First-principles data

CaV2O6 (calcium metavanadate) [C2/m, monoclinic], Ni_{V} center / hybrid DFT (HSE06) / (2+/1+) double donor level above the valence band: 0.56 eV / (2+/1+) double donor level below the conduction band: 3.95 eV / (1+/0) donor level above the valence band: 1.21 eV / (1+/0) donor level below the conduction band: 3.30 eV / (0/1-) acceptor level above the valence band: 3.33 eV / (0/1-) acceptor level below the conduction band: 1.17 eV
Ba2SrPt2 [C2/m] / DFT (r2SCAN) / average Bader volume of Ba: 33.6 Å^3 / average Bader volume of Sr: 26.7 Å^3 / average Bader volume of Pt: 39.5 Å^3
film of neodymium monotelluride (100) [Fm-3m] on K3OI(100) [Pm-3m] / r²SCAN+rVV10 / shortest interatomic distance across the interface: 2.07 Å / dipole-induced potential shift at the interface: 1.90 eV
Cd2MgTe3 [Cmc2_1, orthorhombic] / DFT (r2SCAN) / lowest optical-branch frequency at the BZ center (negative for an imaginary mode): 31.23 cm-1
BaI4O12Pd [P1, triclinic] / DFT (r2SCAN) / elastic tensor component C45: 0.1 GPa / elastic tensor component C46: 0.0 GPa / elastic tensor component C56: 0.4 GPa
Na2PdS2 [Cmc2_1, orthorhombic] / DFT (r2SCAN) / optical dielectric constant: 6.08 / ionic dielectric constant: 4.75 / optical index n: 2.46 / birefringence Δn: 0.909 / normal-incidence reflectivity from ε∞: 0.179 / electronic part of the polarisability (αel): 15.0 Å³ per formula unit
BrO4Y3 [Cmcm, orthorhombic], Br_{i} center / hybrid DFT (HSE06) (remark: further charges may be stable) / (1+/1-) transition level above the valence band: 2.31 eV / (1+/1-) transition level below the conduction band: 3.46 eV
GaNaNpO5 [C2/c, monoclinic] / r²SCAN shifted to the HSE06 gap / photon energy at which the direct absorption coefficient reaches 1 μm⁻¹: 4.38 eV / calculated excess of the optical onset over the energy gap: 0.72 eV / photon energy at which the direct absorption coefficient reaches 10 μm⁻¹: 4.57 eV / optical absorption coefficient for vertical transitions at a wavelength of 589 nm: 0.00 per μm / ideal PCE at 0.5 μm absorber thickness (direct transitions only): 0.0 %
AgCaSnY [F-43m, cubic] / DFT (r2SCAN) / wavelength of the dip in reflectivity: 550 nm / dip reflectance: 43 %
Mo3S4Te2 [P3m1, trigonal], holes / HSE06 + spin-orbit coupling / S (300 K, doping 1e+18 cm⁻³): 4 μV/K / S (300 K, doping 1e+19 cm⁻³): 4 μV/K / S (300 K, doping 1e+20 cm⁻³): 2 μV/K / S (300 K, doping 1e+21 cm⁻³): 10 μV/K
Ca4H5N [Immm, orthorhombic] / r²SCAN+rVV10 / net magnetization: 0.00 μB per atom
AuBaSe3Y [Cmcm, orthorhombic], holes / HSE06 + spin-orbit coupling / highest power factor normalised by the relaxation time at 300 K: 4.6 ×10¹⁰ W/(m K² s) / highest power factor normalised by the relaxation time at 600 K: 14 ×10¹⁰ W/(m K² s) / highest power factor normalised by the relaxation time at 900 K: 24 ×10¹⁰ W/(m K² s)
RhSbSi [P4/nmm, tetragonal] / r²SCAN+rVV10 / volume per atom: 17.5 A^3/atom
CHBr3 [P6_3, hexagonal], under 3 GPa pressure / r²SCAN+D3(BJ) / volume per atom: 19.9 A^3/atom
Ga5MnSc [P4/mmm, tetragonal] / DFT (r2SCAN) / maximum spin moment within an atomic sphere: 2.88 Bohr magnetons
CPSc3 [Cmcm, orthorhombic], N_{C} center, 1 of 6 replaced / DFT-PBEsol (remark: doubtful: the average over energy may be far from the value at the Fermi level itself, and can even change the other way) / electronic density of states near the Fermi level (within about 0.4 eV): 0.744 states/eV per atom
Lu0.125Gd0.875TaO4 [P2/c, monoclinic], configurationally random alloy / hybrid DFT (HSE06) / calculated bandgap: 5.68 eV
Bi2O9Si3 [P6_3/m, hexagonal], (10-11) face, SiO termination above O, from the bulk band edges / hybrid DFT (HSE06) / E_vac − E_CBM: 1.40 eV
film of tungsten ditelluride (001) [Pmn2_1] on magnesium oxide (100) [Fm-3m] / r²SCAN+rVV10 (remark: this method failed a lab check: work of separation) / W_sep: 0.379 J m⁻²
LaNaOSe [P4/nmm, tetragonal] / DFT (r2SCAN) / a-axis lattice constant: 4.185 Å / c: 9.716 Å / density ρ: 5.012 g/cm3 / nearest-neighbor distance averaged over all atoms: 2.616 Å
InPO4 (indium(III) phosphate) [I-4, tetragonal], (100) face, slab thickness = 7.8 Å / hybrid DFT (HSE06) / calculated bandgap: 5.18 eV; vs lab value: bulk InPO4 (orthorhombic, Cmcm): band gap 4.5 eV
Cd2ZnSe2S [Cmc21], S vacancy, in the growth that favours it most / r²SCAN+rVV10 with HSE06 band edges (remark: further charges may be stable) / formation energy (charge +2, Fermi level at VBM): -0.37 eV / formation energy (charge +1, Fermi level at VBM): 0.81 eV / formation energy (charge 0, Fermi level at VBM): 1.28 eV
AlIn3O4 [Amm2, orthorhombic] / DFT-PBEsol (remark: doubtful) / average high-frequency dielectric constant: 5.364 / directionally averaged long-wavelength refractive index: 2.316
HfZr2Ni2Pd2As4 [Pm] / DFT (r2SCAN) / plasma energy ħω_p: 1.05 eV / Fermi velocity vF (rms): 2.58 ×10⁵ m/s / ρλ: 125 ×10⁻¹⁶ Ω m² / lowest free-carrier plasma energy: 0.87 eV / plasma frequency along the direction where it is highest: 1.19 eV / resistivity scaling figure of merit ρλ for the best axis: 101 ×10⁻¹⁶ Ω m²
B20 GeRu, uniaxial [111] strain of +2%, laterally clamped / DFT (r2SCAN) / lowest optical-branch frequency at the BZ center (negative for an imaginary mode): 116.5 cm-1
KCaLaH6 [P-6] / DFT (r2SCAN) / mh (∥ ab): 5.5 m₀ / mh* (∥ c): 0.72 m₀
15R-SiC [R3m], Ni on Si's site, site 3a at 0 0 0 / r²SCAN with HSE06 band edges / (1-/2-) double acceptor level above the valence band: 2.66 eV / (1-/2-) double acceptor level below the conduction band: 0.19 eV
Al3Hf2Ru [R-3m, rhombohedral] / TPSS / electronic density of states near the Fermi level (within about 0.4 eV): 0.763 states/eV per atom
CaGa6Ir [P4/mmm, tetragonal] / DFT (r2SCAN) / interband ε2 at 3 eV: 16 / interband ε2 at 5 eV: 7.6
orthorhombic bismuth titanate [Aea2, orthorhombic], V_{O} center, site multiplicity 8, Wyckoff letter b, coordinates 0.06, 0.18, 0.44 / r²SCAN with HSE06 band edges (remark: further charges may be stable; By its imaginary polar vibration the perfect crystal would distort at 0 K, and these numbers are for the undistorted form) / zero-phonon line (ZPL) for hole capture at q = 0: 2.82 eV / dFC (hole capture, initial charge state 0): 0.95 eV / average phonon energy for hole capture in charge state 0: 42 meV / classical barrier height Eb for nonradiative h⁺ capture at q = 0: 0.93 eV / luminescence peak if a centre of charge 0 captures a hole radiatively: 1.87 eV / emission linewidth at 300 K for hole capture by the 0 charge state: 0.57 eV
Au3La6N [P2_1/c, monoclinic] / DFT (r2SCAN) / hull distance: 69 meV/atom / energy of cohesion: 4.68 eV per atom / density ρ: 8.26 g/cm3 / formation energy with SOC: -0.834 eV per atom
DyGeIr [Pnma, orthorhombic] / DFT (r2SCAN) (remark: metallic, and in good metals electrons carry most of the heat) / Pugh's ratio B/G: 2.10 / longitudinal sound velocity: 4.35 km s⁻¹ / S-wave velocity VS: 2.35 km s⁻¹ / average acoustic velocity: 2.62 km s⁻¹ / Debye temperature: 295 K / κL,min: 0.72 W/(m K)